Simulation summary

Within HSE06, AgMg2AlS4 (space group Pmn21) (temperature: 300) is found to have a c-axis lattice thermal conductivity at 300 K from the Boltzmann transport equation with HSE06 of 3.14 W/m·K. Within HSE06, ordered CdTe0.8S0.2 (space group I-4) (temperature: 300) is found to have a c-axis lattice thermal conductivity at 300 K from the Boltzmann transport equation with HSE06 of 4.45 W/m·K and a HSE06 gain in phonon thermal conductivity at 300 K on removing isotope scattering of 0.91 %.